At the GGA-PBE level, hexagonal barium lanthanum telluride (Ba$_3$LaTe$_5$) in P6$_3$/mcm, no. 193 shows a unit cell volume of 679.0 Å³, a number of formula units Z of 2 and a volume per atom of 37.72 Å³.
According to MACE-MPA-0 (machine-learned potential), delta-TiCu has a cell volume V (2 atoms) of 28.85 Å³.
According to HSE06+D3, monoclinic Ag$_2$ZnP$_2$S$_6$ in C2/c, no. 15 has a unit cell volume (Z = 8) of 1725 Å³.
According to r²SCAN, rhombohedral rubidium lead rhodium fluoride (Rb$_2$PbRh$_3$F$_{12}$) in R$\bar{3}$m, no. 166 has a volume of the conventional unit cell (hexagonal axes, Z = 3) of 874.3 Å³.
At the PET-MAD-S 1.6 (machine-learned potential) level, Ag3Cu2Al2 in R3m shows a volume of the unit cell (hexagonal axes) of 319.2 Å³ and a number of formula units Z of 3.
According to r²SCAN+U, MnCrGeO6 in P42nm has a cell volume (18 atoms) of 168.1 Å³ and a volume per atom of 9.340 Å³.
At the GGA-PBEsol level, trigonal beryllium zinc sulfide (BeZn$_5$S$_6$) in P3m1, no. 156 shows a unit cell volume of 220.8 Å³ and a number of atoms in the cell of 12.
According to GGA-PBEsol, tetragonal barium thorium sulfide (Ba$_2$ThS$_6$) in P4$_2$/nmc, no. 137 has a volume of the conventional unit cell (18 atoms) of 470.0 Å³.
At the SCAN level, zinc-blende NiN shows a volume of the conventional unit cell (8 atoms) of 78.43 Å³.
At the r²SCAN level, cubic chromium aluminum carbide (Cr$_3$AlC) in Pm$\bar{3}$m, no. 221 shows a unit cell volume of 61.35 Å³ and a number of formula units Z of 1.
According to r²SCAN, orthorhombic intermetallic Ca$_2$Ni$_2$In in Cmmm, no. 65 has a unit-cell volume (10 atoms) of 214.1 Å³ and a volume per atom of 21.41 Å³.
At the r²SCAN level, orthorhombic nickel iron sulfide (Ni$_2$FeS$_3$) in C222$_1$, no. 20 shows a conventional cell volume of 348.7 Å³ and a number of atoms in the cell of 24.
According to PET-OMat-S (machine-learned potential), PdNiGeSi in Pmn21 has a conventional cell volume (8 atoms) of 115.4 Å³ and a volume per atom of 14.43 Å³.
According to PET-OMat-S (machine-learned potential), Ta2Mo2AsP3 in Cm has a cell volume V (16 atoms) of 251.5 Å³ and a volume per atom of 15.72 Å³.
At the GGA-PBEsol level, orthorhombic cesium actinium yttrium telluride (Cs$_2$AcYTe$_4$) in Imm2, no. 44 shows a unit cell volume (32 atoms) of 1314 Å³.
At the PET-OMat-S (machine-learned potential) level, triclinic Cu$_2$GaAlSe$_3$S in P1, no. 1 shows a unit-cell volume of 171.6 Å³ and a number of formula units Z of 1.